Calculated properties

At the r2SCAN+rVV10 level, Sn(100) on Al-ended V2AlC(0001) (211 MAX structure) shows an ideal work of separation (W_sep) of 1.73 J/m2, a W_ad (capped at 2γ_metal) of 1.19 J/m2, a contact angle of 0 deg and an interfacial spacing d of 2.56 angstrom.
At the r2SCAN+rVV10 level, a film of Na (110) on RuB₂ (110) shows an ideal work of separation (W_sep) of 1.81 J/m2, a W_ad (capped at 2γ_metal) of 0.53 J/m2, a contact angle of 0 deg and an interfacial spacing d of 2.05 angstrom.
At the r2SCAN+rVV10 level, Mo (100) (Im3̄m) on B (011̄2) (R3̄m) (remark: this method failed a lab check: work of separation) shows a separation work of 4.87 J/m2.
At the r2SCAN+rVV10 level, MgAl₂O₄ (110) (Fd3̄m) on BaSrTi₂O₆ (100) (I4mm) [perovskite (110)] shows a separation work of 2.76 J/m2, a minimum distance across the interface d_min of 1.81 angstrom and a potential step due to the interface dipole of 0.541 eV.
According to r2SCAN+rVV10, a film of Au (111) on N-ended MoN (112̄0) has an ideal work of separation (W_sep) of 0.85 J/m2, a W_ad (capped at 2γ_metal) of 0.85 J/m2, a contact angle of 108 deg and an interfacial spacing d of 2.01 angstrom.
At the r2SCAN+rVV10 level, Ca₂AsI (101̄4) (R3̄m) on RbAu (110) (Pm3̄m) shows a separation work of 0.46 J/m2, a minimum distance across the interface d_min of 2.95 angstrom and a potential step due to the interface dipole of 0.79 eV.
According to r2SCAN+rVV10, ZnIn₂Te₄ (100) (I4̄) on AlInAs₂ (100) (P4̄m2) [zincblende (110)] has a separation work of 0.50 J/m2, a minimum distance across the interface d_min of 2.56 angstrom and a potential step due to the interface dipole of 0.58 eV.
At the r2SCAN+rVV10 level, ZrN (100) (Fm3̄m) on ScB₁₂ (100) (Fm3̄m) shows a separation work of 2.65 J/m2, a minimum distance across the interface d_min of 1.57 angstrom and a contact potential difference Φ(ZrN) − Φ(ScB₁₂) of -2.90 eV.
According to r2SCAN+rVV10, XeF₄ (100) (P2₁/c) on MgCN₂ (112̄0) (R3̄m) has a separation work of 1.12 J/m2, a minimum distance across the interface d_min of 1.85 angstrom and a potential step due to the interface dipole of 2.23 eV.
According to r2SCAN+rVV10, R-3c Ga2O3(0001) on P41212 TeO2(101) has a separation work of 1.29 J/m2, a minimum distance across the interface d_min of 1.89 angstrom and a potential step due to the interface dipole of 1.11 eV.
According to r2SCAN+rVV10, ScGe₂ (010) (Cmcm) on Bi₂TeO₆ (010) (Cmce) (remark: this method failed a lab check: work of separation) has a separation work of 3.31 J/m2.
At the r2SCAN+rVV10 level, Cu₃Ge (001) (Pmmn) on Ti₃InN (100) (Pm3̄m) shows a separation work of 2.80 J/m2, a minimum distance across the interface d_min of 2.50 angstrom and a contact potential difference Φ(Cu₃Ge) − Φ(Ti₃InN) of 1.05 eV.
At the r2SCAN+rVV10 level, CaCl₂ (100) (Pnnm) on CuAlO₂ (011̄2) (R3̄m) shows a separation work of 0.48 J/m2, a minimum distance across the interface d_min of 2.32 angstrom and a potential step due to the interface dipole of 1.09 eV.
According to r2SCAN+rVV10, P42/mnm FeF2(001) on I4/mmm Na2HgO2(001), fit 2 has a separation work of 1.25 J/m2, a minimum distance across the interface d_min of 1.92 angstrom and a potential step due to the interface dipole of 2.32 eV.
At the r2SCAN+rVV10 level, Pd (100) (Fm3̄m) on IrAs₃ (100) (Im3̄) (remark: this method failed a lab check: work of separation) shows a separation work of 3.31 J/m2.
According to r2SCAN+rVV10, Fd-3m NdPt2(111) on C2/c Ta2O5(100) (remark: this method failed a lab check: work of separation) has a separation work of 2.32 J/m2.
At the r2SCAN+rVV10 level, Ba₂HfS₄ (110) (I4/mmm) on GeO₂ (110) (P4₂/mnm) shows a separation work of 1.22 J/m2, a minimum distance across the interface d_min of 2.10 angstrom and a potential step due to the interface dipole of -1.35 eV.
According to r2SCAN+rVV10, Y₃Ge₅ (010) (Fdd2) on CaCd₂P₂ (0001) (P3̄m1) (remark: this method failed a lab check: work of separation) has a separation work of 1.13 J/m2.
At the r2SCAN+rVV10 level, CoGa (111) (Pm3̄m) on GdTaO₄ (010) (P2/c) (remark: this method failed a lab check: work of separation) shows a separation work of 1.50 J/m2.
According to r2SCAN+rVV10, LaLuO₃ (001) (Pnma) on ScNiSb (110) (F4̄3m) has a separation work of 2.15 J/m2, a minimum distance across the interface d_min of 1.95 angstrom and a potential step due to the interface dipole of -1.22 eV.
According to r2SCAN+rVV10, Pm-3m TmTl(100) on I4/mmm Ba2ZnN2(001) (remark: this method failed a lab check: work of separation) has a separation work of 2.01 J/m2.
According to r2SCAN+rVV10, R-3m B6O(0001) on P2/c InNbO4(010) has a separation work of 3.33 J/m2, a minimum distance across the interface d_min of 1.41 angstrom and a potential step due to the interface dipole of 1.15 eV.
At the r2SCAN+rVV10 level, MoO₂ (101) (P4₂/mnm) on YSi₂ (101̄1) (P6/mmm) shows a separation work of 1.85 J/m2 and a minimum distance across the interface d_min of 1.71 angstrom.
According to r2SCAN+rVV10, Dy₂O₃ (110) (Ia3̄) on InGaAs₂ (112) (P4̄m2) [zincblende (110)] has a separation work of 0.730 J/m2, a minimum distance across the interface d_min of 1.93 angstrom and a potential step due to the interface dipole of -1.80 eV.